Calculated properties

According to PET-MAD-S 1.6 (machine-learned potential), an atomically thin sheet of magnesium chloride (biaxial in-plane strain ε = +1%) has a lowest zone-center optical phonon frequency (negative if imaginary) of 152.9 cm⁻¹. According to GGA-PBEsol, AsAuCsK (P2_1/m, No. 11) (at p = 2 GPa) has a lowest zone-center optical phonon frequency (negative if imaginary) of 44.78 cm⁻¹.